Calculated properties

| crystal | symmetry | system | functional | direction-averaged κ$_L$ for 50 nm grains at room temperature from the phonon BTE with an MLIP [W/m-K] |
|---|---|---|---|---|
| Lu2YN3 | Immm | temperature: 300, grain: 50 | Boltzmann equation in PET-MAD, on a structure that the potential relaxed and DFT didn't | 7.90 |